Computed values

SrAuScS3 (P21/m, no. 11) was studied in r²SCAN (remark: may be too low, without LO-TO splitting), where its maximum phonon frequency equals 350 cm⁻¹.

Within HSE06, a Ga interstitial neighboring a Fe atom occupying a Ga lattice site in GaN (remark: Fe_Ga–Ga_i(+3) has rearranged away from the named sites; Fe_Ga–Ga_i(+2) has rearranged away from the named sites) is found to have a (+2/+3) thermodynamic transition level above the valence band edge of 0.17 eV and a (+2/+3) thermodynamic transition level below the conduction band edge of 3.03 eV.

Ca2Ag4Zn3Ga (P-4m2) was studied in LDA (remark: doubtful: it includes the strain energy of another functional's geometry), where its E_f equals -0.20 eV per atom.

YCo3Ga2 (Cmmm, no. 65) was studied in r²SCAN, where its average QTAIM atomic volume of Y equals 15.2 Å^3, its average QTAIM atomic volume of Co equals 15.1 Å^3 and its average QTAIM atomic volume of Ga equals 14.6 Å^3.

Ta3VCr8 (P-4m2) was studied in PET-OMat-S (machine-learned potential), where its isotropic shear modulus μ (Hill approximation) equals 66.87 GPa, its E_VRH equals 183.3 GPa, its C11 equals 327.6 GPa, its C12 equals 186.8 GPa, its C13 equals 193.6 GPa and its C33 equals 318.7 GPa.

Within r²SCAN+rVV10, Cs2TbDyS4 (P-3m1, no. 164) is found to have a shortest Dy–S bond length of 2.76 angstrom, a shortest Tb–S bond length of 2.77 angstrom and a shortest Cs–S bond length of 3.45 angstrom.

N-type carriers in SrAlO(BO3) (Pccn, no. 56) was studied in HSE06 + spin-orbit coupling, where its S (600 K, doping 1e+18 cm⁻³) equals -496 μV/K, its S (600 K, doping 1e+19 cm⁻³) equals -301 μV/K and its S (600 K, doping 1e+20 cm⁻³) equals -126 μV/K.

Within r²SCAN, Ca3Co(CN)3 (P63/m, no. 176) is found to have an elastic tensor component C11 of 117 GPa, an elastic tensor component C12 of 85.8 GPa, an elastic tensor component C13 of 32.2 GPa, an elastic tensor component C33 of 152 GPa and an elastic tensor component C44 of 24.9 GPa.

RbWF6 (R-3, no. 148) was studied in r²SCAN (remark: doubtful: the cells may be in different spin or electronic states, so their differences needn't come from the stated change), where its E_f equals -2.90 eV per atom. As measured, RbWF6 (phase not stated) has a formation enthalpy of -2236 kJ/mol, or -2.897 eV/atom (single crystal).

Within r²SCAN+rVV10, the (023) facet of LaI3 (Cmcm, no. 63) is found to have a γ_surf of 0.22 J/m^2.

Within r²SCAN, the (101) facet of CuPtO2 (Pmmm, no. 47) is found to have an E_vac − E_F of 5.32 eV.

Within r²SCAN, TlZr2TaO8 (Cmmm, no. 65) is found to have a thallium 6s occupation number per atom of 0.7, a DOS-weighted average of E − E_VBM over occupied Tl 6s states of -5.63 eV, a thallium 6p occupation number per atom of 0.7, a DOS-weighted average of E − E_VBM over occupied Tl 6p states of -3.39 eV, a zirconium 4d occupation number per atom of 1.7 and a DOS-weighted average of E − E_VBM over occupied Zr 4d states of -3.26 eV.

Within r²SCAN + spin-orbit coupling, Cs2LiVF6 (C2/m, no. 12) is found to have a total spin magnetisation (μ₀M_spin) of 0.14 T.

Cu2Si (Immm, no. 71) was studied in r²SCAN, where its bare intraband plasma frequency ħω_p equals 7.37 eV, its lowest bare plasma energy over all polarisations equals 5.67 eV, its plasmonic figure of merit −ε′/ε″ at 633 nm equals 0.82, its percentage of solar radiation absorbed by an opaque slab equals 26 %, its luminous transmittance of a 10 nm thick film equals 26 % and its spectral width of the hyperbolic regime equals 0.00 eV.

The (100) surface of GeTe (Pnma) (ending in Ge over Te) was studied in r²SCAN+rVV10, where its γ_surf equals 0.23 J/m^2.

Within r²SCAN+U, CuNiGaF6 (P-31c, no. 163) is found to have a F_vib(50 K) of 50 meV/atom, a F_vib(100 K) of 47 meV/atom, a F_vib(200 K) of 34 meV/atom, a F_vib(298 K) of 12 meV/atom, a F_vib(600 K) of -94 meV/atom and a F_vib(1000 K) of -292 meV/atom.